Simulation summary

At the r²SCAN level, the (110) tetragonal Na3BrI2 surface in I4/mmm, No. 139 (12.6 Å film) shows a CBM depth below vacuum of 1.72 eV.